DFT results

At the r2SCAN level, a dilute Ga impurity in Y5Sn3 (space group P6_3/mcm, #193) (remark: it replaces Sn; with a chemical potential of -2.31 eV for the replaced atom) shows a solution energy relative to the elemental solute of -1.65 eV.